Task: estimate the r²SCAN result for orthorhombic ordered Mg$_{0.25}$Cd$_{0.5}$Zn$_{0.25}$O (space group Imma).
Answer: conventional cell volume 360.3 Å³, number of atoms in the cell 32 and volume per atom 11.26 Å³

Q: What does r²SCAN give for hexagonal In$_2$ZnMg$_5$ (space group P6$_3$/mmc)?
A: The unit cell volume is 366.2 Å³, the number of formula units Z is 2 and the volume per atom is 22.89 Å³.

Q: What does PET-OMat-S (machine-learned potential) give for monoclinic Al$_3$In$_3$N$_5$As (space group Cm)?
A: The cell volume V (24 atoms) is 356.9 Å³.

Q: What does PET-OMAD-S (machine-learned potential) give for YAu2 (space group I4/mmm)?
A: The unit cell volume (Z = 2) is 120.8 Å³.